Sc4O5 (I4/m) was studied in r2SCAN, harmonic, where its first phonon band gap edge ratio from r2SCAN (upper/lower, 1 when there is no gap) equals 1.11, its ZPVE (r²SCAN) equals 63.9 meV per atom and its r2SCAN vibrational entropy at 298 K equals 152.1 J/(mol K).